| formula | space group | theory | result |
|---|---|---|---|
| Mg7Ca2 | No. 166 | r²SCAN | cell volume (hexagonal axes) 1464 Å³; number of atoms in the cell 54 |
| RuScPb2O6 | No. 12 | r²SCAN | cell volume 257.4 Å³; number of atoms in the cell 20 |
| LaAl | Cmcm | r²SCAN | cell volume 424.9 Å³; number of atoms in the cell 16 |
| Sb2S3 | R-3m | r2SCAN+D4 | cell volume (hexagonal axes, 15 atoms) 366.0 Å³; volume per atom 24.40 Å³ |
| MnFe2Ti3P6O24 | No. 1 | r2SCAN+U | cell volume (Z = 1) 443.2 Å³ |
| RuCaSr2O6 | No. 225 | GGA-PBE | cell volume 564.0 Å³; number of atoms in the cell 40; volume per atom 14.10 Å³ |
| Sb3AlAs4 | No. 156 | PET-OMAD-S (machine-learned potential) | cell volume (8 atoms) 254.1 Å³; volume per atom 31.76 Å³ |
| InAu5 | No. 182 | r²SCAN | cell volume (Z = 2) 216.7 Å³ |
| Pd5Pt3Ge4Si4 | Cm | GGA-PBE | cell volume (32 atoms) 510.7 Å³; volume per atom 15.96 Å³ |
| MnGeP2 chalcopyrite | - | LDA | cell volume 279.2 Å³; number of formula units Z 4 |
| InLuBaBr6 | No. 163 | GGA-PBE | cell volume (18 atoms) 715.9 Å³; volume per atom 39.77 Å³ |
| Cd2As2O7 | No. 15 | r²SCAN | cell volume 604.9 Å³; number of atoms in the cell 44; volume per atom 13.75 Å³ |
| In2Zn2MgO6 | No. 160 | GGA-PBEsol | cell volume (hexagonal axes) 418.7 Å³; number of formula units Z 3 |
| Sn2Pb2Ca3SrO12 | No. 1 | r²SCAN | cell volume 265.6 Å³; number of formula units Z 1; volume per atom 13.28 Å³ |
| YHSe | No. 187 | r²SCAN | cell volume (3 atoms) 50.01 Å³ |
| WAlLaO6 | No. 149 | GGA-PBEsol | cell volume (Z = 1) 114.3 Å³ |
| GaW2B2 | No. 59 | r²SCAN | cell volume (Z = 2) 110.9 Å³; volume per atom 11.09 Å³ |
| Cd2SSe | No. 24 | r²SCAN | cell volume 867.8 Å³; number of formula units Z 8 |
| In5P2As2Sb | No. 119 | r²SCAN | cell volume 572.0 Å³; number of formula units Z 2; volume per atom 28.60 Å³ |
| YCuSnS3 | Ama2 | r²SCAN | cell volume (Z = 4) 529.7 Å³; volume per atom 22.07 Å³ |
| CuFe2Zr6 | No. 71 | r²SCAN | cell volume (36 atoms) 694.1 Å³ |
| BiBaLi | No. 194 | GGA-PBEsol | cell volume (6 atoms) 192.6 Å³ |
| Zr2HfSiO8 | No. 21 | MACE-MPA-0+D3(BJ) (machine-learned potential) | cell volume 309.4 Å³; number of formula units Z 2 |
| SnAu2BaO2Se2 | No. 5 | GGA-PBEsol | cell volume 402.2 Å³; number of atoms in the cell 16; volume per atom 25.14 Å³ |
| In5Tl3Te4 | No. 156 | PET-OMAD-S (machine-learned potential) | cell volume (Z = 1) 372.7 Å³; volume per atom 31.06 Å³ |
| CaWO4 | I41/a | HISS | cell volume (Z = 4) 310.3 Å³; volume per atom 12.93 Å³ |
| ZrHfSbAs | No. 156 | PET-OMat-S (machine-learned potential) | cell volume 356.3 Å³; number of formula units Z 4; volume per atom 22.27 Å³ |
| HfCaO2S | No. 123 | SevenNet-l3i5 (machine-learned potential) | cell volume (5 atoms) 86.05 Å³; volume per atom 17.21 Å³ |
| SnPdAg2 | No. 129 | PET-OMat-S (machine-learned potential) | cell volume 147.4 Å³; number of atoms in the cell 8 |
| Ga3Nb4Ta | No. 140 | r²SCAN | cell volume (32 atoms) 538.2 Å³ |
| AlCu | No. 166 | PET-OMAD-S (machine-learned potential) | cell volume (hexagonal axes, 12 atoms) 162.0 Å³; volume per atom 13.50 Å³ |
| MnHfCaSrO6 | No. 47 | MACE-MPA-0 (machine-learned potential) | cell volume (Z = 1) 126.2 Å³ |